DFT results

At the PBEsol+U level, BaPbUCoO<sub>6</sub> in I-4m2, No. 119 (remark: doubtful) shows a volume of the unit cell of 282.3 Å³ and a number of formula units Z of 2.

According to r2SCAN, LiRhZnSn in F-43m, No. 216 has a unit cell volume (16 atoms) of 242.2 Å³.

According to r2SCAN, Ta2IrAl3 in P4/mmm has a volume of the unit cell (6 atoms) of 93.24 Å³.

At the PBE level, CaNi<sub>2</sub>As<sub>2</sub> in I4/mmm, No. 139 shows a cell volume V (10 atoms) of 168.1 Å³.

At the r2SCAN+D3(BJ) level, RbBe<sub>2</sub>BO<sub>3</sub>F<sub>2</sub> in R32, No. 155 shows a conventional cell volume (hexagonal axes, Z = 3) of 326.8 Å³.

According to rev-vdW-DF2, TlHSe in I4mm, No. 107 has a cell volume V of 158.1 Å³ and a number of formula units Z of 2.

According to PBEsol, MnPd2Ga in Fm-3m has a cell volume V (16 atoms) of 227.4 Å³.

According to HSE03, Ti<sub>2</sub>MoWGe<sub>4</sub>Si<sub>4</sub> in C222, No. 21 has a volume of the conventional unit cell (24 atoms) of 347.9 Å³.

At the PET-OMat-S (machine-learned potential) level, SrMg<sub>2</sub>CdH<sub>8</sub> in P-3m1, No. 164 shows a volume of the conventional unit cell of 149.2 Å³, a number of atoms in the cell of 12 and a volume per atom of 12.43 Å³.

According to PET-OMat-S (machine-learned potential), Al<sub>4</sub>MnCu in P4/mmm, No. 123 has a volume of the unit cell of 82.31 Å³, a number of atoms in the cell of 6 and a volume per atom of 13.72 Å³.

At the PBEsol level, LiSeAsS in Cm, No. 8 shows a unit cell volume of 157.1 Å³ and a number of formula units Z of 2.

According to r2SCAN, InAl<sub>2</sub>As<sub>3</sub> in Imm2, No. 44 has a volume of the unit cell of 294.5 Å³, a number of formula units Z of 2 and a volume per atom of 24.54 Å³.

At the r2SCAN+U level, NiPd<sub>3</sub>O<sub>4</sub> in Fmmm, No. 69 shows a volume of the unit cell (32 atoms) of 388.5 Å³.

According to LDA, ordered Ga<sub>0.2</sub>Al<sub>0.8</sub>P in I-4m2, No. 119 has a cell volume (20 atoms) of 399.1 Å³.

According to rVV10, CH<sub>7</sub>N<sub>7</sub>O<sub>4</sub> in Pc, No. 7 (remark: doubtful: the cell isn't fully relaxed) has a volume of the unit cell of 343.9 Å³ and a number of formula units Z of 2.

At the r2SCAN level, LiPd in P-6m2, No. 187 shows a unit-cell volume (2 atoms) of 27.44 Å³ and a volume per atom of 13.72 Å³.

At the PBEsol level, WMoRuCu in Pmm2, No. 25 shows a unit cell volume (Z = 1) of 55.95 Å³.

According to PBEsol, Nb<sub>2</sub>CrN<sub>3</sub> in P-6m2, No. 187 has a unit cell volume (Z = 2) of 117.5 Å³.

According to LDA, ZnAlGaSe<sub>3</sub>Te in P1, No. 1 has a unit cell volume of 171.7 Å³ and a number of atoms in the cell of 7.

According to PBEsol, Pb<sub>4</sub>CdSe<sub>2</sub>Te<sub>3</sub> in R3m, No. 160 has a conventional cell volume (hexagonal axes, 30 atoms) of 1164 Å³ and a volume per atom of 38.80 Å³.

According to r2SCAN+D3(BJ)-ATM, Zr2TiS3H3I3 in Cm has a unit cell volume of 458.0 Å³, a number of atoms in the cell of 24 and a volume per atom of 19.08 Å³.

At the Stillinger-Weber (force field) level, CdZn<sub>4</sub>S<sub>3</sub>Se<sub>2</sub> in I-4m2, No. 119 shows a unit-cell volume of 437.4 Å³ and a number of formula units Z of 2.

According to PBE, HfNb<sub>3</sub>S<sub>8</sub> in I-42m, No. 121 has a unit cell volume of 460.7 Å³, a number of formula units Z of 2 and a volume per atom of 19.20 Å³.

According to r2SCAN, LiCu<sub>2</sub>O<sub>3</sub> in C2/m, No. 12 has a unit cell volume of 225.4 Å³, a number of formula units Z of 4 and a volume per atom of 9.390 Å³.

According to LDA, GaB3N2As2 in Pmm2 (remark: doubtful: it relaxed to a cell whose proportions differ from the given one's by over 8%) has a unit cell volume of 109.8 Å³ and a number of formula units Z of 1.

According to r2SCAN+rVV10, CuHg<sub>3</sub>AlO<sub>5</sub> in P2<sub>1</sub>/c, No. 14 has a unit cell volume of 523.6 Å³, a number of formula units Z of 4 and a volume per atom of 13.09 Å³.

According to PBE, TiTaSi<sub>4</sub> in P2<sub>1</sub>/m, No. 11 has a unit cell volume (12 atoms) of 177.1 Å³.

According to PET-OMat-S (machine-learned potential), ordered PbS<sub>0.8</sub>Se<sub>0.2</sub> in I4/mmm, No. 139 has a unit cell volume (20 atoms) of 553.9 Å³.

According to PBEsol+D3, Sn2F3I in Cmcm has a volume of the conventional unit cell (Z = 4) of 522.7 Å³.

At the PBE+U level, Sr2Ca2Co3F14 in P-62m shows a unit cell volume of 283.9 Å³ and a number of atoms in the cell of 21.

According to r2SCAN, Na<sub>2</sub>Ti<sub>5</sub>Se<sub>8</sub> in Cm, No. 8 has a cell volume V of 629.4 Å³, a number of atoms in the cell of 30 and a volume per atom of 20.98 Å³.

At the r2SCAN level, Sr<sub>4</sub>NiO<sub>6</sub> in R-3c, No. 167 shows a volume of the conventional unit cell (hexagonal axes) of 938.5 Å³ and a number of atoms in the cell of 66.